First-principles data

## C11H11CdNO5 in P-1, no. 2
r²SCAN+rVV10 results
bulk modulus K: 20 GPa

## ScCuAu4Zn2 in R-3m
DFT-r2SCAN results
electron occupation of the 3d subshell per zinc atom: 10
EF-referenced center of mass of the occupied Zn 3d partial DOS: -7.78 eV

## HfNbSnS6 in R3
DFT-r2SCAN results
DOS within ~0.2 eV of EF: 0.233 states/eV per atom

## Cu5AgAl6 in P2/m
DFT-r2SCAN results
Fermi-level density of states: 0.23 per eV per atom